Calculated properties

[RPBE] ThCoP (thorium cobalt phosphide) [I4₁md], (112)-oriented surface: carbon adsorption energy calculated with the RPBE functional = 2.36 eV
[RPBE] SmMgNi₄ intermetallic [F4̄3m], (111)-oriented surface: carbon adsorption energy calculated with the RPBE functional = 1.63 eV, oxygen adsorption energy calculated with the RPBE functional = -1.31 eV, RPBE adsorption energy difference E_ads(C) − E_ads(O) = 2.95 eV
[RPBE] Ni₂Si (nickel silicide) [Pnma], (100)-oriented surface: carbon adsorption energy calculated with the RPBE functional = 2.74 eV, oxygen adsorption energy calculated with the RPBE functional = 0.14 eV, RPBE adsorption energy difference E_ads(C) − E_ads(O) = 2.61 eV